compound	symmetry	method	enthalpy of formation [eV/atom]
NbPdSi	Pnma, no. 62	DFT (r2SCAN)	-0.7
Sr2NiAu	P63/mmc, no. 194	vdW-DF2	-0.5
SrZnGa	Imm2, no. 44	DFT (r2SCAN)	-0.4
FrFeF3	C2/m, no. 12	r²SCAN+U	-2.7
Zn2STe	I-42d, no. 122	DFT (PBEsol)	-0.6
Sc7NbN8	Fm-3m, no. 225	DFT (r2SCAN)	-2.1
TlRa2Ca3Cu4O11	Pmm2	DFT (r2SCAN)	-1.8
Ta5RhIr4	P4/mmm, no. 123	DFT (r2SCAN)	-0.6
AsTaO4	Cm	DFT (r2SCAN)	-2.2
YMoO3	R3c, no. 161	r²SCAN+U	-2.9
Sc5Ni2As	I4/mcm, no. 140	DFT (r2SCAN)	-0.6
Cu3Au-type Pt3In	-	MACE-MPA-0 (machine-learned potential)	-0.4